Within DFT (r2SCAN), the Li-Pd-Be compound LiPd₂Be₁₅ (P3m1) is found to have a ΔEf of -0.2 eV atom⁻¹.
Within r2SCAN+U, Ni₉Li₃₆Ge₂O₃₁ (C2) is found to have a ΔEf of -1.8 eV atom⁻¹.
the Ca-Au compound Ca₅Au₂ (C2/c) was studied in DFT (PBEsol), where its ΔEf equals -0.5 eV atom⁻¹.
CuMg₂IrO₆ (copper magnesium iridium oxide) (P2₁/c) was studied in DFT (r2SCAN), where its ΔEf equals -1.6 eV atom⁻¹.
Within r2SCAN+U, RbMnMo2O8 (C2/m) is found to have a ΔEf of -2.0 eV atom⁻¹.
TiNi₂Ge (titanium nickel germanide) (P6₃/mmc) was studied in LAK (remark: doubtful: it includes the strain energy of another functional's geometry), where its ΔEf equals -0.4 eV atom⁻¹.
Within DFT (PBEsol), In₂Cu₂SO₃ (Cm) is found to have a ΔEf of -0.9 eV atom⁻¹.
SnSr₄SbO (Cmcm) was studied in r2SCAN+rVV10, where its ΔEf equals -1.6 eV atom⁻¹.